r2SCAN run on Li2LaBiSeS3 (Pm) finished: conventional cell volume (8 atoms) = 186.8 Å³
r2SCAN run on lithium triborate (LiB3O5) (I-42d) finished: conventional cell volume (Z = 8) = 927.4 Å³
r2SCAN run on MgPd2Zr (P4/mmm) finished: conventional cell volume = 69.92 Å³, number of formula units Z = 1
SevenNet-0 (machine-learned potential) run on In2Al2Se3S (Cm) finished: conventional cell volume = 490.9 Å³, number of formula units Z = 2, volume per atom = 30.68 Å³
PBEsol run on lithium monoboride (LiB) (P63/mmc) finished: conventional cell volume = 43.24 Å³, number of formula units Z = 2
r2SCAN run on CuSc2Se (Cmcm) finished: conventional cell volume (16 atoms) = 305.6 Å³
PET-MAD-S 1.6 (machine-learned potential) run on W2Ru4IrPt (P1) finished: conventional cell volume (Z = 3) = 341.7 Å³
MACE-MPA-0 (machine-learned potential) run on Hf2KLaS6 (P4/mmm) finished: conventional cell volume = 241.7 Å³, number of formula units Z = 1, volume per atom = 24.17 Å³
HSE06 run on AlCd5Ir6 (Immm) finished: conventional cell volume (24 atoms) = 384.1 Å³
r2SCAN+rVV10 run on MnTaTe (F-43m) finished: conventional cell volume = 207.8 Å³, number of formula units Z = 4
r2SCAN run on W6C5 (C2/m) finished: conventional cell volume = 241.5 Å³, number of formula units Z = 2
PET-OMat-S (machine-learned potential) run on CoAg (P-6m2) finished: conventional cell volume = 29.10 Å³, number of formula units Z = 1
PBE run on lead metasilicate (PbSiO3) (P2/c) finished: conventional cell volume (60 atoms) = 945.0 Å³
PBEsol run on BaO4SnSr (Cmcm) finished: conventional cell volume (28 atoms) = 433.6 Å³, volume per atom = 15.49 Å³
PBEsol run on O6RuSr2Ti (I4/m) finished: conventional cell volume (20 atoms) = 237.0 Å³
MS-PBEl run on Al2C2Cr3Hf (P3m1) finished: conventional cell volume = 98.07 Å³, number of formula units Z = 1
PBE run on In3AlAs4 (Cm) finished: conventional cell volume = 448.7 Å³, number of atoms in the cell = 16, volume per atom = 28.05 Å³
PET-OMat-S (machine-learned potential) run on Co2IrNiSi4 (Pmmm) finished: conventional cell volume = 93.22 Å³, number of atoms in the cell = 8, volume per atom = 11.65 Å³
r2SCAN run on ordered CaCu2Ge0.5Si1.5 (P-4m2) finished: conventional cell volume = 163.4 Å³, number of atoms in the cell = 10
r2SCAN+rVV10 run on chalcopyrite copper iron sulfide finished: conventional cell volume = 284.3 Å³, number of formula units Z = 4
PBE run on As2BaCuFe (F222) finished: conventional cell volume (Z = 4) = 429.5 Å³, volume per atom = 21.47 Å³
optPBE-vdW run on Cd4HfSc3 (P4/mmm) finished: conventional cell volume (Z = 1) = 175.3 Å³
r2SCAN run on Al2Cu2Yb (I4/mmm) finished: conventional cell volume (Z = 2) = 170.7 Å³
r2SCAN run on Mg4SSe3 (I-42m) finished: conventional cell volume = 403.6 Å³, number of formula units Z = 2, volume per atom = 25.23 Å³
r2SCAN+rVV10 run on AgKTe (P63/mmc) finished: conventional cell volume (Z = 2) = 184.1 Å³
PBEsol run on CNNb2 (P-3m1) finished: conventional cell volume (Z = 1) = 42.52 Å³
r2SCAN run on Fe4Nb5Pd (C2/m) finished: conventional cell volume = 606.8 Å³, number of formula units Z = 4
r2SCAN run on AgF4Sc (Cmmm) finished: conventional cell volume (Z = 2) = 185.6 Å³
PBE run on AgCu2In (P4/mmm) finished: conventional cell volume (4 atoms) = 63.67 Å³
EAM (force field) run on Ta2WCo9 (R-3m) finished: conventional cell volume (hexagonal axes, 36 atoms) = 440.5 Å³
r2SCAN run on lutetium nitride (LuN) (Fm-3m) finished: conventional cell volume (Z = 4) = 107.4 Å³
PET-MAD-S 1.6 (machine-learned potential) run on marcasite-type ruthenium diphosphide finished: conventional cell volume (6 atoms) = 87.85 Å³, volume per atom = 14.64 Å³